formula; space group; theory; result
Sc5ZrN4; C2/m; DFT (r2SCAN); "ε_2 at 3 eV excluding the intraband (Drude) term 5.2; ε_2 at 5 eV excluding the intraband (Drude) term 6.1"
Ba2Au3Zn2; Cmcm; DFT (r2SCAN); "ε_2 at 3 eV excluding the intraband (Drude) term 6.0; ε_2 at 5 eV excluding the intraband (Drude) term 5.1"
LaPd3S4; Pm-3n; DFT (r2SCAN); "ε_2 at 3 eV excluding the intraband (Drude) term 8.7; ε_2 at 5 eV excluding the intraband (Drude) term 6.9"
Pd6InO8; Fm-3m; DFT (r2SCAN); "ε_2 at 0.5 eV excluding the intraband (Drude) term 1.6; ε_2 at 0.75 eV excluding the intraband (Drude) term 1.7; ε_2 at 1 eV excluding the intraband (Drude) term 1.5; ε_2 at 1.25 eV excluding the intraband (Drude) term 0.72; ε_2 at 1.5 eV excluding the intraband (Drude) term 0.22; ε_2 at 2 eV excluding the intraband (Drude) term 3.2"
Au3InSb; Cmcm; DFT (r2SCAN); "ε_2 at 0.5 eV excluding the intraband (Drude) term 34; ε_2 at 0.75 eV excluding the intraband (Drude) term 42; ε_2 at 1 eV excluding the intraband (Drude) term 36; ε_2 at 1.25 eV excluding the intraband (Drude) term 29; ε_2 at 1.5 eV excluding the intraband (Drude) term 28; ε_2 at 2 eV excluding the intraband (Drude) term 20"
CaLa2ScBi4; P2/m; r2SCAN+rVV10; "ε_2 at 0.5 eV excluding the intraband (Drude) term 16; ε_2 at 0.75 eV excluding the intraband (Drude) term 22; ε_2 at 1 eV excluding the intraband (Drude) term 17; ε_2 at 1.25 eV excluding the intraband (Drude) term 14; ε_2 at 1.5 eV excluding the intraband (Drude) term 11; ε_2 at 2 eV excluding the intraband (Drude) term 7.8"
CrNi2Pt; I-4m2; DFT (r2SCAN); "ε_2 at 0.5 eV excluding the intraband (Drude) term 147; ε_2 at 0.75 eV excluding the intraband (Drude) term 80; ε_2 at 1 eV excluding the intraband (Drude) term 45; ε_2 at 1.25 eV excluding the intraband (Drude) term 39; ε_2 at 1.5 eV excluding the intraband (Drude) term 35; ε_2 at 2 eV excluding the intraband (Drude) term 29"
BaLaZn2Ge2; P-3m1; DFT (r2SCAN); "ε_2 at 0.5 eV excluding the intraband (Drude) term 18; ε_2 at 0.75 eV excluding the intraband (Drude) term 5.9; ε_2 at 1 eV excluding the intraband (Drude) term 5.7; ε_2 at 1.25 eV excluding the intraband (Drude) term 15; ε_2 at 1.5 eV excluding the intraband (Drude) term 26; ε_2 at 2 eV excluding the intraband (Drude) term 17"